Calculated properties

hybrid DFT (HSE06) run on Zn5Re2N8 in I-4m2, no. 119 finished: unit cell volume = 386.4 Å³, number of atoms in the cell = 30
DFT (r2SCAN) run on Y3AuS6 in P-1, no. 2 finished: unit cell volume (Z = 1) = 231.0 Å³
DFT (r2SCAN) run on Ac2C2Te in C2/c finished: unit cell volume (20 atoms) = 530.6 Å³
SOGGA run on Mg4Sc6HfZr in I4/mmm finished: unit cell volume = 546.1 Å³, number of formula units Z = 2
r2SCANh run on HgSi2O5 in C2, no. 5 finished: unit cell volume (16 atoms) = 267.2 Å³
DFT-PBE run on PtCu in P-6m2, no. 187 finished: unit cell volume (Z = 1) = 28.09 Å³, volume per atom = 14.05 Å³
MS1 run on Zn2GeO4 (zinc germanate) in Cmc21, no. 36 finished: unit cell volume (28 atoms) = 275.1 Å³, volume per atom = 9.826 Å³
DFT (r2SCAN) run on Zr4Rh7Ga6 in Im-3m, no. 229 finished: unit cell volume = 543.7 Å³, number of atoms in the cell = 34
DFT (r2SCAN) run on Ta9S5 in Aem2, no. 39 finished: unit cell volume (Z = 8) = 1998 Å³
DFT-PBEsol run on Hg3Tl in Pm-3m finished: unit cell volume (Z = 1) = 100.6 Å³
r2SCAN+rVV10 run on Ru3Ge in P63/mmc, no. 194 finished: unit cell volume (Z = 2) = 109.0 Å³, volume per atom = 13.63 Å³
DFT-PBE run on NiAs-type molybdenum mononitride finished: unit cell volume (Z = 2) = 40.91 Å³